Simulation summary

With r2SCAN meta-GGA, we obtain for Ti3Nb3Al2C4 (P3m1) a unit cell volume (12 atoms) of 155.6 Å³. Calculations on Cr5O12 (Pbcn) with r²SCAN+U yield a volume of the conventional unit cell (Z = 4) of 808.5 Å³. With PET-OMat-S (machine-learned potential), we obtain for MnPdTi2O6 (R3) a unit cell volume (hexagonal axes) of 342.2 Å³, a number of formula units Z of 3 and a volume per atom of 11.41 Å³. Calculations on double perovskite Ba2MoO6Y with SevenNet-l3i5 (machine-learned potential) yield a cell volume of 617.2 Å³, a number of atoms in the cell of 40 and a volume per atom of 15.43 Å³. With WC, we obtain for Au3Cu (P63/mmc) a unit cell volume of 128.5 Å³ and a number of formula units Z of 2. With r2SCAN meta-GGA, we obtain for Fe4Ge4Hf2Nb (Immm) (remark: doubtful) a unit-cell volume of 330.7 Å³ and a number of formula units Z of 2. Calculations on AsBr5IInNa2 (P1) with DFT (PBEsol) yield a conventional cell volume of 319.7 Å³, a number of atoms in the cell of 10 and a volume per atom of 31.97 Å³. Calculations on AlAu (C2/m) with r2SCAN meta-GGA yield a unit-cell volume (16 atoms) of 284.0 Å³. Calculations on As3Ga4P (Pc) with DFT (PBEsol) yield a unit-cell volume of 351.8 Å³ and a number of formula units Z of 2. Calculations on As4SiTe7 (P-3m1) with r²SCAN+D4 yield a volume of the conventional unit cell of 330.2 Å³ and a number of formula units Z of 1. Calculations on GeSe2Sn (R-3m) with optB86b-vdW yield a unit cell volume (hexagonal axes) of 297.1 Å³ and a number of formula units Z of 3. Calculations on Cr8CuMn3Se16 (R3m) with r2SCAN meta-GGA yield a cell volume (hexagonal axes, 84 atoms) of 1779 Å³ and a volume per atom of 21.18 Å³. With HSE06 hybrid DFT, we obtain for InNbO4 (P21212) a conventional cell volume of 145.0 Å³ and a number of formula units Z of 2. With PET-MAD-S 1.6 (machine-learned potential), we obtain for FrLaO2 (P63/mmc) a volume of the conventional unit cell (Z = 2) of 177.0 Å³. With DFT-LDA, we obtain for SSeSi (P21) a volume of the unit cell (12 atoms) of 280.0 Å³. With DFT (PBEsol), we obtain for F6InPd (P-1) a volume of the unit cell (8 atoms) of 111.9 Å³.